Cr2MnGe (space group Ama2, no. 40) | r²SCAN | formation energy per atom 0.0 eV per atom